First-principles data

* KBaZn2As2 [No. 194]: r²SCAN conventional cell volume 317.3 Å³, number of formula units Z 2
* Ti5Pd [No. 65]: BEEF-vdW conventional cell volume (Z = 2) 199.6 Å³
* MgZn3Se2Te2 [No. 35]: r²SCAN conventional cell volume 423.5 Å³, number of formula units Z 2
* Sr2HfZrO6 [No. 14]: r²SCAN conventional cell volume 275.2 Å³, number of formula units Z 2
* Ca3Ga2N4 [No. 15]: PET-MAD-S 1.6+D3(BJ) (machine-learned potential) conventional cell volume (Z = 4) 484.9 Å³
* Y3RhSn2 [No. 62]: r²SCAN conventional cell volume (Z = 4) 627.1 Å³, volume per atom 26.13 Å³
* AgInGe2O6 [R-3]: MACE-MPA-0 (machine-learned potential) conventional cell volume (hexagonal axes) 427.0 Å³, number of formula units Z 3
* Li4Sm3DyTe8 [No. 166]: r2SCAN+rVV10 conventional cell volume (hexagonal axes, 48 atoms) 1397 Å³